Simulation summary

At the GGA-PBEsol level, CaLaPdGa (F-43m) shows a lowest Γ-point phonon frequency excluding acoustic modes (imaginary reported as negative) of 53.92 cm⁻¹.

At the r²SCAN+U level, BaSrNiF$_{6}$ (P$\bar{3}$1c) shows an electron effective mass of 30.00 mₑ.

At the GGA-PBEsol level, TaPtZn$_{2}$ (P4mm) shows an incompressibility of 166 GPa.

According to r²SCAN+rVV10 with HSE06 band edges, GeSe(100) [Pnma] on GeO$_{2}$(10$\bar{1}$1) [P3$_{1}$21] has a valence-band edge of the film above that of the substrate of 3.40 eV and a conduction-band edge of the film above that of the substrate of -0.70 eV.

At the HSE level, PtAu$_{5}$Sn$_{6}$Sb$_{6}$ (R3) (closely spaced impurity pair) (remark: doubtful: it includes the strain energy of another functional's geometry) shows a binding energy E$_{b}$ of the defect pair (negative for attraction) of 0.076 eV.

According to r²SCAN, a (010)-oriented surface of Pd$_{5}$Se (C2/m) (terminated by Pd$_{5}$Se over Pd$_{5}$Se) has a specific surface energy of 1.10 J/m².

According to r²SCAN, Rb3In3SnO8 (R-3m) has an E$_{form}$ of -1.80 eV/atom.

At the r²SCAN+rVV10 level, CuScSnTe$_{3}$ (P2$_{1}$/m) shows an average atomic basin volume of copper from Bader analysis of 14.6 Å3, an average atomic basin volume of scandium from Bader analysis of 11.8 Å3, an average atomic basin volume of tin from Bader analysis of 24.7 Å3 and an average atomic basin volume of tellurium from Bader analysis of 37.3 Å3.

At the r²SCAN+rVV10 level, K$_{3}$Dy$_{2}$YTe$_{6}$ (C2/m) shows an electron mass parallel to the b-axis of 0.41 mₑ, an electron mass parallel to the a-axis of 0.41 mₑ and a m$_{e}$* (⊥ ab) of 0.74 mₑ.

According to r²SCAN, SrCaZnAs$_{2}$ (Cmc2$_{1}$) has a n (E ∥ a) of 3.055, a refractive index n$_{b}$ (E ∥ b) of 2.982 and an index of refraction for c-polarized light of 3.024.

At the r²SCAN level, La2YRh4Ga3 (P-4m2) shows a wavelength of the dip in reflectivity of 670 nm and a dip reflectance of 48 %.

At the r²SCAN+rVV10 level, LaIrSb (I4$_{1}$md) shows a number of 5s electrons per antimony atom in filled states of 1.5, a band center ε_5s − E$_{F}$ of occupied Sb states of -9.95 eV, a number of 5p electrons per antimony atom in filled states of 3.5 and a band center ε_5p − E$_{F}$ of occupied Sb states of -3.30 eV.